First-principles data

## hexagonal CN4Nb3Ti2 in P-6m2
PET-OMat-S (machine-learned potential) results
softest optical mode frequency at q = 0 (negative if unstable): 92.31 cm⁻¹

## Pt6AlGe in I-42m
MACE-MPA-0 (machine-learned potential) results
softest optical mode frequency at q = 0 (negative if unstable): 33.32 cm⁻¹

## TiRh2Al3 in P4/mmm
GGA-PBEsol results
softest optical mode frequency at q = 0 (negative if unstable): 116.5 cm⁻¹

## Lu2O2Se in P-3m1
r²SCAN results
softest optical mode frequency at q = 0 (negative if unstable): 102.5 cm⁻¹
lattice thermal conductivity (κxx + κyy + κzz)/3 at 300 K: 14.99 W/(m·K)
phonon thermal conductivity κph in the plane normal to c at 300 K: 17.18 W/(m·K)
κph ∥ c at 300 K: 10.63 W/(m·K)
mean κ_lat of the monoisotopic crystal at T = 300 K: 15.48 W/(m·K)

## monoclinic CaNb2O6 (calcium metaniobate) in C2/m, +0.5% equibiaxial strain in (001)
GGA-PBEsol results
softest optical mode frequency at q = 0 (negative if unstable): 134.8 cm⁻¹
one-third of the trace of the high-frequency dielectric tensor: 4.288
long-wavelength refractive index n∞ averaged over polarisation directions: 2.071
experiment: CaNb2O6 (fersmite, Pbcn): refractive index = 2.19 (at 589 nm, greatest principal value, natural mineral, about 6 wt% rare-earth oxides and 2 wt% TiO2)

## La2Al2Se in R-3m
HSE results
softest optical mode frequency at q = 0 (negative if unstable): 99.14 cm⁻¹

## rhombohedral ordered ScGe0.5Sn0.5O3 in R3
GGA-PBEsol results
softest optical mode frequency at q = 0 (negative if unstable): 98.75 cm⁻¹
one-third of the trace of the high-frequency dielectric tensor: 5.637
long-wavelength refractive index n∞ averaged over polarisation directions: 2.374
refractive index difference ne − no: -0.060

## rhombohedral Cs3F4Tl in R3m, -1% equibiaxial strain in (0001)
GGA-PBEsol results
softest optical mode frequency at q = 0 (negative if unstable): 35.42 cm⁻¹